First-principles data

SrRu2O4 (space group I41/amd) was studied in PET-MAD, harmonic, on a structure that the potential relaxed and DFT didn't, where its lowest optical phonon at Γ (negative if imaginary) by a learned potential equals 107 cm⁻¹, its highest phonon at Γ without the LO shift by a learned potential equals 626 cm⁻¹, its lowest phonon among the waves that double the cell (negative if imaginary) by a learned potential equals 60 cm⁻¹, its most imaginary phonon (negative, or 0 if there is none) by a learned potential equals 0 cm⁻¹, its top of the phonon spectrum by a learned potential equals 627 cm⁻¹ and its mean phonon frequency by a learned potential equals 321 cm⁻¹. Within PET-MAD, harmonic, on a structure that the potential relaxed and DFT didn't, AuCaGaO4 (space group P21/c) is found to have a lowest optical phonon at Γ (negative if imaginary) by a learned potential of 73 cm⁻¹, a highest phonon at Γ without the LO shift by a learned potential of 682 cm⁻¹, a lowest phonon among the waves that double the cell (negative if imaginary) by a learned potential of 48 cm⁻¹, a most imaginary phonon (negative, or 0 if there is none) by a learned potential of 0 cm⁻¹, a top of the phonon spectrum by a learned potential of 687 cm⁻¹ and a mean phonon frequency by a learned potential of 344 cm⁻¹. Within PET-MAD, harmonic, on a structure that the potential relaxed and DFT didn't, Ba2HfOS3 (space group C2/m) is found to have a lowest optical phonon at Γ (negative if imaginary) by a learned potential of 43 cm⁻¹, a highest phonon at Γ without the LO shift by a learned potential of 713 cm⁻¹, a lowest phonon among the waves that double the cell (negative if imaginary) by a learned potential of 34 cm⁻¹, a most imaginary phonon (negative, or 0 if there is none) by a learned potential of 0 cm⁻¹, a top of the phonon spectrum by a learned potential of 755 cm⁻¹ and a mean phonon frequency by a learned potential of 191 cm⁻¹. Sc2GaB2 (space group Pmmm) was studied in PET-OMat, harmonic, on a structure that the potential relaxed and DFT didn't, where its lowest optical phonon at Γ (negative if imaginary) by a learned potential equals 15 cm⁻¹, its highest phonon at Γ without the LO shift by a learned potential equals 773 cm⁻¹, its lowest phonon among the waves that double the cell (negative if imaginary) by a learned potential equals -16 cm⁻¹, its most imaginary phonon (negative, or 0 if there is none) by a learned potential equals -16 cm⁻¹ and its top of the phonon spectrum by a learned potential equals 782 cm⁻¹.